Computed values

| formula | symmetry | functional | result |
|---|---|---|---|
| As2Xe | P63/mmc, No. 194 | r2SCAN+D4 | volume of the conventional unit cell 204.7 Å³; number of atoms in the cell 6 |
| La3Al2Ge2 | Immm, No. 71 | r²SCAN | volume of the conventional unit cell 367.2 Å³; number of atoms in the cell 14 |
| ThOs2B2 | Fddd, No. 70 | PBEsol | volume of the conventional unit cell (Z = 8) 595.2 Å³; volume per atom 14.88 Å³ |
| GeTe | P63/mmc | PBEsol | volume of the conventional unit cell 104.1 Å³; number of atoms in the cell 4 |
| BeZn2O3 | Imm2, No. 44 | r²SCAN | volume of the conventional unit cell (Z = 2) 119.6 Å³ |
| ScBN2 | P3m1, No. 156 | PET-OMat-S (machine-learned potential) | volume of the conventional unit cell 80.70 Å³; number of formula units Z 2; volume per atom 10.09 Å³ |
| InSe | R3m | PBE+D3(BJ) | volume of the conventional unit cell (hexagonal axes) 348.3 Å³; number of atoms in the cell 12 |
| MgB4 | Pnma, No. 62 | PET-OMat (a learned potential that was trained on PBE), at its own relaxed structure and not DFT's | volume of the conventional unit cell (Z = 4) 179.6 Å³ |
| RuPt3 | P4/mmm, No. 123 | r2SCAN+SOC | volume of the conventional unit cell 59.27 Å³; number of atoms in the cell 4; volume per atom 14.82 Å³ |
| Ir4Hg3Si | I4/mmm, No. 139 | PET-MAD-S 1.6 (machine-learned potential) | volume of the conventional unit cell 257.4 Å³; number of atoms in the cell 16 |
| RuNiIr | I4mm, No. 107 | PBEsol | volume of the conventional unit cell 76.26 Å³; number of atoms in the cell 6 |
| Rb2ZrF6 | P-3m1, No. 164 | r2SCAN+U | volume of the conventional unit cell (9 atoms) 155.0 Å³; volume per atom 17.22 Å³ |
| CsWF7 | R3m, No. 160 | PBE | volume of the conventional unit cell (hexagonal axes) 761.9 Å³; number of atoms in the cell 27 |
| SrMgYTaO6 | F-43m, No. 216 | SCAN+rVV10 | volume of the conventional unit cell 483.5 Å³; number of atoms in the cell 40 |
| Mg2CdBr6 | C2/m, No. 12 | r2SCAN+D3(BJ) | volume of the conventional unit cell 492.1 Å³; number of atoms in the cell 18 |
| SrCaMg4Zn2Sn2 | Amm2, No. 38 | HSE06 | volume of the conventional unit cell 510.3 Å³; number of formula units Z 2; volume per atom 25.52 Å³ |